Computed values

SCAN+rVV10 gives Y2CuAu (#225) a volume of the unit cell (16 atoms) of 343.5 Å³.
PET-OMAD-S (machine-learned potential) gives Si2As2O (#36) a volume of the unit cell (Z = 4) of 392.6 Å³.
DFT-PBEsol gives CaZrSi2 (#38) a volume of the unit cell (Z = 2) of 156.1 Å³ and a volume per atom of 19.52 Å³.
revPBE predicts that WTaSiN (#25) has a volume of the unit cell of 54.12 Å³ and a number of formula units Z of 1.
r2SCAN+D3(BJ) gives Nb2Sn3S10 (#12) a volume of the unit cell (30 atoms) of 673.5 Å³.
DFT-PBEsol gives PtIrNi2Al4 (#25) a volume of the unit cell (8 atoms) of 102.8 Å³.
DFT-HSE06 predicts that cadmium metaborate (CdB2O4) (#14) has a volume of the unit cell (14 atoms) of 151.3 Å³.
DFT-PBEsol gives GaAlNSb (Pmm2) a volume of the unit cell (Z = 1) of 72.83 Å³ and a volume per atom of 18.21 Å³.
DFT-r2SCAN predicts that cubic PTO has a volume of the unit cell of 61.14 Å³ and a number of formula units Z of 1.
RPBE predicts that Ti2NP (R-3m) has a volume of the unit cell (hexagonal axes, Z = 3) of 151.6 Å³.
r2SCAN+U predicts that K2MoF6 (C2/m) has a volume of the unit cell (18 atoms) of 338.9 Å³.
DFT-r2SCAN predicts that Cd3Sn3BiAs2Sb3 (#8) has a volume of the unit cell of 796.3 Å³ and a number of atoms in the cell of 24.
rVV10 predicts that Nb8Rh (#139) has a volume of the unit cell (Z = 2) of 323.8 Å³ and a volume per atom of 17.99 Å³.
DFT-PBEsol predicts that CsKPdGe2 (#187) has a volume of the unit cell (Z = 1) of 205.5 Å³.
DFT-r2SCAN gives yttrium orthovanadate (YVO4) (#141) a volume of the unit cell (24 atoms) of 319.4 Å³.
BLYP gives Li2Pt3B (#212) a volume of the unit cell (24 atoms) of 334.6 Å³.
DFT-r2SCAN gives LiBiOF2 (#129) a volume of the unit cell of 121.1 Å³ and a number of formula units Z of 2.
DFT-r2SCAN gives Sc6IrRh3Cu2 (Cm) a volume of the unit cell of 403.1 Å³ and a number of atoms in the cell of 24.
r2SCAN+rVV10 gives AlHF2 (#9) a volume of the unit cell (16 atoms) of 157.9 Å³.
DFT-PBEsol gives h-tungsten(VI) oxide (#191) a volume of the unit cell (12 atoms) of 181.0 Å³.
r2SCAN0 gives KEuGeS4 (P21) a volume of the unit cell (Z = 2) of 364.0 Å³.
PET-OMAD-S (machine-learned potential) gives ZrMo2TiSi4 (#25) a volume of the unit cell (8 atoms) of 124.1 Å³.
DFT-HSE06 predicts that Nb6FeAl2 (#189) has a volume of the unit cell of 150.0 Å³ and a number of formula units Z of 1.
r2SCAN+rVV10 gives CdIn4Sb4S (#44) a volume of the unit cell (Z = 2) of 651.8 Å³.